Computed values

formula; symmetry; theory; remark; result
HgCd5Mg4Te10; No. 21; PBEsol; -; "volume of the conventional unit cell 1354 Å³; number of atoms in the cell 40"
PtIrGe; No. 216; PET-OMat-S (machine-learned potential); -; "cell volume V 197.3 Å³; number of formula units Z 4; volume per atom 16.44 Å³"
Ga3AlCo2; No. 224; PET-OMat-S (machine-learned potential); -; "volume of the conventional unit cell 181.9 Å³; number of formula units Z 2"
Ca4Mg2As2BiSb; Cm; PET-OMAD-S+D3(BJ) (machine-learned potential); -; "unit cell volume 519.6 Å³; number of formula units Z 2; volume per atom 25.98 Å³"
ZnHg4S4Se; No. 160; PBEsol; -; "unit cell volume (hexagonal axes) 741.8 Å³; number of formula units Z 3; volume per atom 24.73 Å³"
praseodymium gallium garnet (Ga5Pr3O12); -; r2SCAN; -; "volume of the conventional unit cell (160 atoms) 1998 Å³; volume per atom 12.49 Å³"
NiMo7; No. 10; PBEsol; -; volume of the unit cell (Z = 1) 118.2 Å³
SnCu3; No. 194; PBEsol; -; "volume of the conventional unit cell 110.9 Å³; number of formula units Z 2"
PaTh2O6; No. 71; r2SCAN; -; volume of the conventional unit cell (Z = 2) 259.0 Å³
Ca3GeTe4; No. 166; r2SCAN; -; "unit cell volume (hexagonal axes) 748.8 Å³; number of formula units Z 3; volume per atom 31.20 Å³"
LiInSnTe4; I-4; r2SCAN+rVV10; -; "volume of the unit cell (14 atoms) 479.2 Å³; volume per atom 34.23 Å³"
MnGaCu2Se4; No. 40; PBEsol; not the ground state; unit-cell volume (32 atoms) 686.2 Å³